DFT results

r2SCAN predicts that BeAlGeN3 in Cmc21 has a magnetic moment of 0.00 μB/formula unit.
PBE gives Y2CoSi2 in C2/m a magnetic moment of 0.01 μB/formula unit.
r2SCAN predicts that Sb2O3 in C2/c has a magnetic moment of 0.00 μB/formula unit.
r²SCAN+rVV10 predicts that Ca2As in I4/mmm has a magnetic moment of 0.00 μB/formula unit.
PBEsol predicts that Li6Cd5 in Ibam has a magnetic moment of 0.00 μB/formula unit.
r²SCAN+U+rVV10 predicts that Fe2ReCl10 in C2/m (remark: the magnetic order is undecided) has a magnetic moment of 7.00 μB/formula unit.
r²SCAN+SOC predicts that Cr3PtN in P-4m2 has a magnetic moment of 0.00 μB/formula unit.
r2SCAN gives SrYCuS3 in Pnma a magnetic moment of 0.00 μB/formula unit.
HISS gives RhAu in I41/amd (remark: another spin order may be lower) a magnetic moment of 1.39 μB/formula unit.
LDA (VWN) gives Mn2PtPd5 in P4/mmm (remark: another spin order may be lower) a magnetic moment of 8.35 μB/formula unit.
r2SCAN gives SrCu2 in I41/amd a magnetic moment of 0.00 μB/formula unit.
r2SCAN predicts that CoIn2Sn in P42/mnm has a magnetic moment of 1.0 μB/formula unit.
r2SCAN gives Pu3CSb in Pm-3m a magnetic moment of 16.74 μB/formula unit.
r2SCAN predicts that ZnGe2F6 in P-3 has a magnetic moment of 0.00 μB/formula unit.
r2SCAN predicts that Sc2RhSi2 in C2/m has a magnetic moment of 0.00 μB/formula unit.
r²SCAN+rVV10 predicts that half-Heusler ScNiBi in F-43m has a magnetic moment of 0.00 μB/formula unit.
r²SCAN+U gives SrMoF7 in P21 a magnetic moment of 1.00 μB/formula unit.
r²SCAN+rVV10 predicts that RuTe2 in Pa-3 has a magnetic moment of 0.00 μB/formula unit.
HSE06+D3 gives InGe2Se in P3m1 a magnetic moment of 0.00 μB/formula unit.
r2SCAN gives matlockite-type SrClF in P4/nmm a magnetic moment of 0.00 μB/formula unit.
r2SCAN predicts that HfZr2Al12C12 in P3m1 has a magnetic moment of 0.00 μB/formula unit.
r²SCAN+rVV10 predicts that Cd7Te6S in R3m has a magnetic moment of 0.00 μB/formula unit.
r2SCAN gives MnFe7 in I4/mmm a magnetic moment of 22.35 μB/formula unit.
PBE gives Mn2PI in R-3m a magnetic moment of 0.00 μB/formula unit.
r²SCAN+rVV10 predicts that Cd3ZnTe4 in P3m1 has a magnetic moment of 0.00 μB/formula unit.
r2SCAN gives Li4SrCu3F12 in Im-3 (remark: the magnetic order is undecided) a magnetic moment of 3.0 μB/formula unit.
r2SCAN gives Ti3Sn8 in Pmmm a magnetic moment of 0.00 μB/formula unit.
r²SCAN+rVV10 predicts that B2CS in I-42d has a magnetic moment of 0.00 μB/formula unit.
r²SCAN+rVV10 gives Na2InPb in P4/mmm a magnetic moment of 0.00 μB/formula unit.
r2SCAN predicts that CeIrPH in P4/nmm has a magnetic moment of 0.00 μB/formula unit.
r²SCAN+rVV10 predicts that Cs7KTl4Mn4Br8Cl16 in C2 has a magnetic moment of 0.00 μB/formula unit.
r²SCAN+rVV10 predicts that Y5Ge6 in Cmmm has a magnetic moment of 0.00 μB/formula unit.